DFT results

crystal & space group & theory & result \\
\hline
C34H24N6O10Zn2 & P-1 & r²SCAN+rVV10 & average QTAIM charge of N -1.32 e; average QTAIM charge of H 0.18 e; average QTAIM charge of Zn 1.38 e; average QTAIM charge of C 0.39 e; average QTAIM charge of O -1.26 e \\
Cs2LiScCl6 & R-3m & r²SCAN+rVV10 & average QTAIM charge of Cs 0.88 e; average QTAIM charge of Li 0.91 e; average QTAIM charge of Sc 2.01 e; average QTAIM charge of Cl -0.78 e \\
SrMg$_{11}$Ag & C2/m, No. 12 & r²SCAN & average QTAIM charge of Sr 1.26 e; average QTAIM charge of Ag -4.56 e \\
TaNb$_{2}$Ru$_{3}$ & Pmma, No. 51 & r²SCAN & average QTAIM charge of Ta 1.30 e; average QTAIM charge of Nb 1.09 e; average QTAIM charge of Ru -1.16 e \\
BaSc(BO$_{3}$)$_{2}$ & C2/c, No. 15 & r²SCAN & average QTAIM charge of Ba 1.66 e; average QTAIM charge of Sc 2.19 e; average QTAIM charge of B 2.42 e; average QTAIM charge of O -1.45 e \\
MnGa$_{2}$S$_{4}$ & I-42m, No. 121 & r²SCAN & average QTAIM charge of Mn 1.23 e; average QTAIM charge of Ga 1.32 e; average QTAIM charge of S -0.97 e \\
F$_6$GaLiZn & P4$_2$nm, no. 102 & r²SCAN & average QTAIM charge of Li 0.92 e; average QTAIM charge of Zn 1.54 e; average QTAIM charge of Ga 2.21 e; average QTAIM charge of F -0.78 e \\
La3AgAl3 & C2/m & r²SCAN & average QTAIM charge of La 1.11 e; average QTAIM charge of Ag -1.41 e; average QTAIM charge of Al -0.64 e \\
KTaP2O6(P2O7) & P212121 & r²SCAN & average QTAIM charge of K 0.90 e; average QTAIM charge of Ta 3.18 e; average QTAIM charge of P 3.88 e; average QTAIM charge of O -1.51 e \\
Y4CoGa3 & Pmm2 & r²SCAN & average QTAIM charge of Y 1.52 e; average QTAIM charge of Co -1.54 e; average QTAIM charge of Ga -1.52 e \\
La$_{2}$Ag$_{3}$AuGa$_{4}$ & P-4m2, No. 115 & r²SCAN & average QTAIM charge of La 1.59 e; average QTAIM charge of Ag -0.70 e; average QTAIM charge of Au -1.03 e; average QTAIM charge of Ga -0.01 e \\
ZrNbMn & I4mm, No. 107 & r²SCAN & average QTAIM charge of Zr 0.89 e; average QTAIM charge of Nb -0.27 e; average QTAIM charge of Mn -0.62 e \\
Sr$_{2}$Mg$_{12}$Zn$_{7}$ & P-6, No. 174 & r²SCAN & average QTAIM charge of Sr 1.32 e; average QTAIM charge of Mg 1.32 e; average QTAIM charge of Zn -2.63 e \\
La$_{2}$TaS$_{6}$ & P2$_{1}$/c, No. 14 & r²SCAN & average QTAIM charge of La 1.95 e; average QTAIM charge of Ta 2.20 e; average QTAIM charge of S -1.02 e \\
ScMnPd$_{2}$ & Fm-3m, No. 225 & r²SCAN & average QTAIM charge of Sc 1.65 e; average QTAIM charge of Mn 0.70 e; average QTAIM charge of Pd -1.17 e \\
LaEu$_{2}$Rh & Cmcm, No. 63 & r²SCAN & average QTAIM charge of La 0.53 e; average QTAIM charge of Eu 0.76 e; average QTAIM charge of Rh -2.06 e \\
C$_{20}$H$_{5}$F$_{5}$ & P-1, No. 2 & r²SCAN+rVV10 & average QTAIM charge of C 0.15 e; average QTAIM charge of F -0.67 e \\
La$_{6}$Cu$_{2}$C & P2$_{1}$/c, No. 14 & r²SCAN & average QTAIM charge of La 0.92 e; average QTAIM charge of Cu -1.70 e; average QTAIM charge of C -1.96 e \\
CaMnO$_{3}$ & Pnma, No. 62 & r²SCAN+U & average QTAIM charge of Ca 1.60 e; average QTAIM charge of Mn 2.02 e; average QTAIM charge of O -1.21 e \\
Cu(HSeO$_{3}$)$_{2}$·2H$_{2}$O & P2$_{1}$/c, No. 14 & r²SCAN+U+rVV10 & average QTAIM charge of Cu 1.29 e; average QTAIM charge of H 0.64 e; average QTAIM charge of Se 2.10 e; average QTAIM charge of O -1.16 e \\
Ba6PoSe5 & C2/m & r²SCAN+rVV10 & average QTAIM charge of Ba 1.43 e; average QTAIM charge of Po -1.34 e; average QTAIM charge of Se -1.45 e \\
anatase-type ZrO2 & I41/amd & r²SCAN & average QTAIM charge of Zr 2.69 e; average QTAIM charge of O -1.35 e \\
C6H4BClFIO2 & P-1 & r²SCAN+rVV10 & average QTAIM charge of F -0.69 e \\
TlCuPaTe$_{4}$ & P2$_{1}$/m, No. 11 & r²SCAN+rVV10 & average QTAIM charge of Tl 0.53 e; average QTAIM charge of Cu 0.13 e; average QTAIM charge of Pa 1.84 e; average QTAIM charge of Te -0.62 e \\
PbCu$_{2}$(SeO$_{3}$)$_{3}$ & P-1, No. 2 & r²SCAN+U & average QTAIM charge of Pb 1.50 e; average QTAIM charge of Cu 1.26 e; average QTAIM charge of Se 2.06 e; average QTAIM charge of O -1.14 e \\
CeSeS & Immm, No. 71 & r²SCAN & average QTAIM charge of Ce 1.89 e; average QTAIM charge of Se -0.73 e; average QTAIM charge of S -1.16 e \\
C$_{8}$H$_{8}$EuNO$_{9}$ & P-1, No. 2 & r²SCAN+rVV10 & average QTAIM charge of N -0.74 e; average QTAIM charge of H 0.39 e; average QTAIM charge of Eu 2.24 e; average QTAIM charge of C 0.76 e; average QTAIM charge of O -1.19 e \\
Sc$_{2}$NiGe & P2$_{1}$/m, No. 11 & r²SCAN & average QTAIM charge of Sc 1.53 e; average QTAIM charge of Ni -1.44 e; average QTAIM charge of Ge -1.62 e \\
Pd$_{5}$Sn$_{2}$ & Cccm, No. 66 & r²SCAN & average QTAIM charge of Pd -0.31 e; average QTAIM charge of Sn 0.78 e \\
NaAl(CO$_{3}$)(OH)$_{2}$ & Imma, No. 74 & r²SCAN & average QTAIM charge of Na 0.90 e; average QTAIM charge of Al 2.60 e; average QTAIM charge of H 0.65 e; average QTAIM charge of C 2.37 e; average QTAIM charge of O -1.43 e \\
Hf$_{2}$NiAu$_{3}$Al$_{2}$ & P3m1, No. 156 & r²SCAN & average QTAIM charge of Hf 1.80 e; average QTAIM charge of Ni -1.17 e; average QTAIM charge of Au -1.89 e; average QTAIM charge of Al 1.62 e \\
RbCeHgSe$_{3}$ & Cmcm, No. 63 & r²SCAN+rVV10 & average QTAIM charge of Rb 0.82 e; average QTAIM charge of Ce 1.81 e; average QTAIM charge of Hg 0.22 e; average QTAIM charge of Se -0.95 e \\